Li$_2$BiNbO$_6$ [R3, No. 146] / WC / unit cell volume (hexagonal axes) 332.5 Å³ / number of atoms in the cell 30
Ca$_2$Mg$_2$CdO$_5$ [Immm, No. 71] / MACE-MPA-0 (machine-learned potential) / unit cell volume 244.7 Å³ / number of formula units Z 2 / volume per atom 12.23 Å³